According to r2SCAN, Ca8MgRh2 [C2/m, No. 12] has a plasma frequency ω_p of 2.66 eV, a root mean square (RMS) electron velocity on the Fermi surface of 3.68 ×10⁵ m/s, a product of electrical resistivity ρ and carrier mean free path λ of 27.2 ×10⁻¹⁶ Ω m², a smallest principal plasma frequency of 2.52 eV, a largest principal value of ω_p of 2.87 eV and a resistivity–mean free path product along the best axis of 22.8 ×10⁻¹⁶ Ω m².
According to r2SCAN, TaNi12In3 [P4/mmm] has a plasma frequency ω_p of 2.54 eV, a root mean square (RMS) electron velocity on the Fermi surface of 2.42 ×10⁵ m/s, a product of electrical resistivity ρ and carrier mean free path λ of 22.7 ×10⁻¹⁶ Ω m², a smallest principal plasma frequency of 1.81 eV, a largest principal value of ω_p of 2.83 eV and a resistivity–mean free path product along the best axis of 18.0 ×10⁻¹⁶ Ω m².
According to r²SCAN+rVV10, Rb4PdSbCl12 [P4/mmm, No. 123] has a plasma frequency ω_p of 0.74 eV, a root mean square (RMS) electron velocity on the Fermi surface of 1.54 ×10⁵ m/s, a product of electrical resistivity ρ and carrier mean free path λ of 148 ×10⁻¹⁶ Ω m², a smallest principal plasma frequency of 0.55 eV, a largest principal value of ω_p of 0.82 eV and a resistivity–mean free path product along the best axis of 125 ×10⁻¹⁶ Ω m².
According to r2SCAN, Lu7Ni2Te2 [Imm2, No. 44] has a plasma frequency ω_p of 2.18 eV, a root mean square (RMS) electron velocity on the Fermi surface of 2.49 ×10⁵ m/s, a product of electrical resistivity ρ and carrier mean free path λ of 29.4 ×10⁻¹⁶ Ω m², a smallest principal plasma frequency of 0.88 eV, a largest principal value of ω_p of 3.51 eV and a resistivity–mean free path product along the best axis of 12.2 ×10⁻¹⁶ Ω m².
At the r2SCAN level, SrPt3In3 [Pmmn, No. 59] shows a plasma frequency ω_p of 4.68 eV, a root mean square (RMS) electron velocity on the Fermi surface of 6.28 ×10⁵ m/s, a product of electrical resistivity ρ and carrier mean free path λ of 15.2 ×10⁻¹⁶ Ω m², a smallest principal plasma frequency of 3.34 eV, a largest principal value of ω_p of 5.65 eV and a resistivity–mean free path product along the best axis of 10.6 ×10⁻¹⁶ Ω m².
According to r2SCAN, UPt2Si2 [P4/nmm, No. 129] has a plasma frequency ω_p of 3.04 eV, a root mean square (RMS) electron velocity on the Fermi surface of 3.64 ×10⁵ m/s, a product of electrical resistivity ρ and carrier mean free path λ of 21.0 ×10⁻¹⁶ Ω m², a smallest principal plasma frequency of 2.18 eV, a largest principal value of ω_p of 3.39 eV and a resistivity–mean free path product along the best axis of 17.9 ×10⁻¹⁶ Ω m².
At the r2SCAN level, ZrCo6Ge6 [Immm, No. 71] shows a plasma frequency ω_p of 2.94 eV, a root mean square (RMS) electron velocity on the Fermi surface of 2.76 ×10⁵ m/s, a product of electrical resistivity ρ and carrier mean free path λ of 18.9 ×10⁻¹⁶ Ω m², a smallest principal plasma frequency of 1.68 eV, a largest principal value of ω_p of 4.37 eV and a resistivity–mean free path product along the best axis of 9.67 ×10⁻¹⁶ Ω m².
According to r2SCAN, Mn3As [Cmcm, No. 63] has a plasma frequency ω_p of 2.23 eV, a root mean square (RMS) electron velocity on the Fermi surface of 2.29 ×10⁵ m/s, a product of electrical resistivity ρ and carrier mean free path λ of 24.1 ×10⁻¹⁶ Ω m², a smallest principal plasma frequency of 0.56 eV, a largest principal value of ω_p of 2.74 eV and a resistivity–mean free path product along the best axis of 16.3 ×10⁻¹⁶ Ω m².